Q: What does DFT (r2SCAN) give for Si(001)/TiN(001) heterointerface with P atoms occupying Si sites (0.67×10¹⁴ per cm²) (remark: the reference site may not be converged; an idealized interface; this method failed its lab check)?
A: The ΔE$_{seg}$ (bulk Si → interface) is -1.43 eV.

Q: What does DFT (r2SCAN) give for Cu as an interstitial at the interface of Al0.25Ga0.75N on GaN(0001) (0.95×10¹⁴ per cm²)?
A: The energy of segregation to the interface from within GaN is -0.06 eV and the energy of segregation to the interface from within Al$_{0.25}$Ga$_{0.75}$N is -0.02 eV.

Task: estimate the hybrid DFT (HSE06) result for B_Si at the C49-TiSi$_2$(021)/Si(110) interface (1.19×10¹⁴ per cm²) (remark: the contact is strongly strained; the reference site may not be converged; an idealized interface; the same calculation in r2SCAN failed its lab check).
Answer: ΔE$_{seg}$ (bulk Si → interface) -1.05 eV, dopant energy at the interface minus that in bulk C49-TiSi$_2$ -0.44 eV and energy change on moving the impurity from the interior of Si to the interior of C49-TiSi$_2$ -0.61 eV

Q: What does DFT (r2SCAN) give for Ga in place of Si at the interface of CoSi2(111) on Si(111), type B (1.95×10¹⁴ per cm²) (remark: the contact is strongly strained; an idealized interface; this method failed its lab check)?
A: The ΔE$_{seg}$ (bulk Si → interface) is -0.73 eV, the energy of segregation to the interface from within CoSi$_2$ is -0.60 eV and the solute partitioning energy from silicon into CoSi$_2$ is -0.13 eV.

Q: What does DFT (r2SCAN) give for phosphorus substituted for nitrogen at the interface of Al$_{0.25}$Ga$_{0.75}$N grown on GaN(0001) (0.71×10¹⁴ per cm²)?
A: The energy of segregation to the interface from within GaN is -0.02 eV, the energy of segregation to the interface from within Al$_{0.25}$Ga$_{0.75}$N is -0.31 eV and the shift in band alignment of Al$_{0.25}$Ga$_{0.75}$N with respect to GaN is -0.05 eV.

Task: estimate the DFT (r2SCAN) result for Fe substituting for Ga at the Au(001)/β-Ga$_2$O$_3$(100) interface (0.94×10¹⁴ per cm²) (remark: an idealized interface; this method failed its lab check on Si and Ge).
Answer: segregation energy relative to bulk β-Ga$_2$O$_3$ -0.27 eV and electron barrier change due to interface doping, Φ$_{Bn}$(doped) − Φ$_{Bn}$(clean) 0.18 eV

Q: What does hybrid DFT (HSE06) give for Ti impurity at the Ni site of the NiSi(001)/Si(001) heterointerface (1.12×10¹⁴ per cm²) (remark: the contact is strongly strained; an idealized interface; the same calculation in r2SCAN failed its lab check)?
A: The energy of segregation to the interface from within NiSi is -1.88 eV.

Task: estimate the hybrid DFT (HSE06) result for carbon substituted for arsenic at the interface of AlAs grown on GaAs(001) (1.56×10¹⁴ per cm²).
Answer: energy of segregation to the interface from within GaAs -0.46 eV, energy of segregation to the interface from within AlAs -0.14 eV and partition energy in AlAs relative to GaAs -0.32 eV

Q: What does hybrid DFT (HSE06) give for lithium interstitial defect at the interface of SiO$_2$ with silicon (001), graded model (1.69×10¹⁴ per cm²) (remark: a lone dopant may differ; an idealized interface; this method failed its lab check)?
A: The ΔE$_{seg}$ (bulk Si → interface) is -1.04 eV.